Computed values

Within r2SCAN, Ca6 O8 Zr1 (Fm-3m) is found to have a conventional cell volume of 868.8 Å³, a number of formula units Z of 4 and a volume per atom of 14.48 Å³.
monoclinic Dy2O3 (C2/m) was studied in r2SCAN, where its unit cell volume equals 411.0 Å³ and its number of formula units Z equals 6.
Within PET-OMat-S (machine-learned potential), Cd1 Pb4 S1 Te4 (R3m) is found to have a conventional cell volume (hexagonal axes) of 968.6 Å³, a number of atoms in the cell of 30 and a volume per atom of 32.29 Å³.
Within r2SCAN+D3(BJ)+SOC, C1 N2 Nb2 Zr1 (I4/mmm) is found to have a cell volume of 135.7 Å³, a number of formula units Z of 2 and a volume per atom of 11.31 Å³.
Within PET-MAD-S 1.6 (machine-learned potential), Mg1 S3 Sn2 (P-3m1) is found to have a volume of the conventional unit cell of 134.3 Å³ and a number of atoms in the cell of 6.
F6 Fe1 Pd1 Rb1 (F-43m) was studied in HSE06, where its cell volume V (36 atoms) equals 560.9 Å³ and its volume per atom equals 15.58 Å³.
Within r2SCAN, Hg1 Mg1 Se6 Te4 Zn8 (C2) is found to have a cell volume of 1040 Å³, a number of formula units Z of 2 and a volume per atom of 25.99 Å³.
Gd1 Li1 Sn1 (P63mc) was studied in r2SCAN, where its unit cell volume (24 atoms) equals 571.0 Å³ and its volume per atom equals 23.79 Å³.